Calculated properties

TiMo6Ga (Amm2) | rMS-RPBEl | calculated energy band gap 0.00 eV
Fe3CoB4 (Pm) | DFT (r2SCAN) | DOS at the Fermi level 0.41 per eV per atom
monoclinic K₂H₂Se (C2/c) | DFT (r2SCAN) | electron effective mass for density of states calculations 3.2 mₑ | Nc at 300 K 1.5e+20 per cm³ | ΔE to next CB 0.17 eV | effective mass (holes) 8.7 mₑ | density of states effective mass of holes 14 mₑ | VB effective density of states at 300 K 1.3e+21 per cm³
monoclinic Sc₄PSe₂S (P2/m) | HISS | electronic DOS in a window of about ±0.4 eV centered on the Fermi energy 0.347 states/eV per atom